Simulation summary

Crystal	Symmetry	Functional	Isochoric heat capacity (50 K) [J/(mol K)]	Isochoric heat capacity (100 K) [J/(mol K)]	Isochoric heat capacity (200 K) [J/(mol K)]	Isochoric heat capacity (298 K) [J/(mol K)]	Isochoric heat capacity (600 K) [J/(mol K)]	Isochoric heat capacity (1000 K) [J/(mol K)]
IrPtAgO6	P-31c	r²SCAN	32.4	72.0	133.2	170.1	207.9	217.8
PrK2Cl5	Pnma	r2SCAN+rVV10	74.4	142.4	181.6	191.2	197.6	198.4
LiScPdGe	F-43m	r²SCAN	21.6	52.8	80.4	90.0	97.2	98.8
SbP5	Cm	r2SCAN+rVV10	33.6	67.2	111.6	129.6	144.0	147.6
Ba2CrS3	Pnma	r2SCAN+rVV10	51.0	99.6	132.6	141.6	147.6	148.8
luzonite-type In0.25Ga0.75P	-	r²SCAN	10.6	23.2	38.2	43.8	48.2	49.2
RbCrS2O8	P-3	r2SCAN+U	42	90	154	194	257	281
SrBa2B6O12	R-3c	r²SCAN	80	162	252	317	428	481
YbGa	Pm-3m	r²SCAN	27.4	41.8	47.6	48.8	49.6	49.8
YCsSe4	P4/nbm	r2SCAN+rVV10	67.2	112.8	138.0	144.0	148.2	149.4
CaAlO4B	Ccc2	r²SCAN	14.7	43.4	84.7	111.3	149.1	163.8
NiGeSbO6	P-31c	r2SCAN+U	18.9	59.4	126.9	165.6	206.1	217.8